Simulation summary

When Mg3HgSe4 (space group Pmn21) is calculated with r2SCAN+rVV10, the average Mg vibrational frequency ω_av is 249 cm⁻¹, the average Hg vibrational frequency ω_av is 59 cm⁻¹ and the average Se vibrational frequency ω_av is 137 cm⁻¹.
When Zn2OSe (space group I-42d, #122) is calculated with r²SCAN, the average Zn vibrational frequency ω_av is 161 cm⁻¹, the average O vibrational frequency ω_av is 413 cm⁻¹ and the average Se vibrational frequency ω_av is 168 cm⁻¹.